Computed values

Compound & Symmetry & Method & Result \\
\hline
hexagonal Zr$_2$CoP$_2$ (zirconium cobalt phosphide) & P6$_3$/mmc & r2SCAN & electric field gradient (EFG) V$_{zz}$ at zirconium nuclei -1.26 ×10²¹ V/m²; asymmetry parameter η of the Zr EFG tensor 0.03; magnitude of the Zr quadrupole coupling constant 5.37 MHz; highest ν$_{NQR}$(Zr) 1.61 MHz; electric field gradient (EFG) V$_{zz}$ at cobalt nuclei 9.73 ×10²¹ V/m²; asymmetry parameter η of the Co EFG tensor 0.12 \\
cubic AgSbF$_6$ & Ia$\bar{3}$ & r2SCAN & electric field gradient (EFG) V$_{zz}$ at silver nuclei 6.14 ×10²¹ V/m²; asymmetry parameter η of the Ag EFG tensor 0.00; electric field gradient (EFG) V$_{zz}$ at antimony nuclei -0.64 ×10²¹ V/m²; asymmetry parameter η of the Sb EFG tensor 0.00; magnitude of the Sb quadrupole coupling constant 8.35 MHz; highest ν$_{NQR}$(Sb) 2.51 MHz \\
triclinic C$_{12}$H$_{30}$Cl$_2$N$_2$NiO$_6$ & P$\bar{1}$ & r2SCAN+rVV10 & electric field gradient (EFG) V$_{zz}$ at nitrogen nuclei -8.45 ×10²¹ V/m²; asymmetry parameter η of the N EFG tensor 0.02; magnitude of the N quadrupole coupling constant 4.18 MHz; highest ν$_{NQR}$(N) 3.15 MHz; electric field gradient (EFG) V$_{zz}$ at nickel nuclei -5.49 ×10²¹ V/m²; asymmetry parameter η of the Ni EFG tensor 0.44 \\
C12H36Cl2MoP4 & I-42m & r2SCAN+rVV10 & electric field gradient (EFG) V$_{zz}$ at molybdenum nuclei 20.1 ×10²¹ V/m²; asymmetry parameter η of the Mo EFG tensor 0.00; magnitude of the Mo quadrupole coupling constant 10.7 MHz; highest ν$_{NQR}$(Mo) 3.20 MHz; electric field gradient (EFG) V$_{zz}$ at phosphorus nuclei -9.51 ×10²¹ V/m²; asymmetry parameter η of the P EFG tensor 0.01 \\